Simulation summary

At the DFT (r2SCAN) level, NiCu5Zn2 in P4/mmm shows an interband ε2 at 0.5 eV of 52, an interband ε2 at 0.75 eV of 22, an interband ε2 at 1 eV of 15, an interband ε2 at 1.25 eV of 18, an interband ε2 at 1.5 eV of 16 and an interband ε2 at 2 eV of 10.

According to DFT (r2SCAN), Ir1 Ru2 Sc3 in P-3m1, no. 164 has an interband ε2 at 0.5 eV of 25, an interband ε2 at 0.75 eV of 8.1, an interband ε2 at 1 eV of 3.3, an interband ε2 at 1.25 eV of 6.1, an interband ε2 at 1.5 eV of 5.9 and an interband ε2 at 2 eV of 11.

At the DFT (r2SCAN) level, Cu2 Ge2 Mg1 Sr1 in P-3m1, no. 164 shows an interband ε2 at 0.5 eV of 41, an interband ε2 at 0.75 eV of 21, an interband ε2 at 1 eV of 14, an interband ε2 at 1.25 eV of 15, an interband ε2 at 1.5 eV of 11 and an interband ε2 at 2 eV of 5.9.

According to DFT (r2SCAN), Au1 Hf1 Pd2 in P4/mmm, no. 123 has an interband ε2 at 0.5 eV of 8.0, an interband ε2 at 0.75 eV of 11, an interband ε2 at 1 eV of 14, an interband ε2 at 1.25 eV of 13, an interband ε2 at 1.5 eV of 15 and an interband ε2 at 2 eV of 17.

At the DFT (r2SCAN) level, C2 Mn3 Sc1 in Amm2, no. 38 shows an interband ε2 at 3 eV of 13 and an interband ε2 at 5 eV of 8.8.

According to r2SCAN+rVV10, Ca4 Se5 Y1 in I4/m, no. 87 has an interband ε2 at 0.5 eV of 0.54, an interband ε2 at 0.75 eV of 2.5, an interband ε2 at 1 eV of 1.2, an interband ε2 at 1.25 eV of 0.70, an interband ε2 at 1.5 eV of 0.46 and an interband ε2 at 2 eV of 0.19.

According to r2SCAN+U, Fe2 O9 Sr3 Y1 in P-3m1, no. 164 has an interband ε2 at 0.5 eV of 14, an interband ε2 at 0.75 eV of 4.2, an interband ε2 at 1 eV of 4.6, an interband ε2 at 1.25 eV of 3.9, an interband ε2 at 1.5 eV of 3.4 and an interband ε2 at 2 eV of 2.8.

At the DFT (r2SCAN) level, Au1 Ta1 Ti2 in P4/mmm, no. 123 shows an interband ε2 at 0.5 eV of 58, an interband ε2 at 0.75 eV of 42, an interband ε2 at 1 eV of 43, an interband ε2 at 1.25 eV of 26, an interband ε2 at 1.5 eV of 23 and an interband ε2 at 2 eV of 19.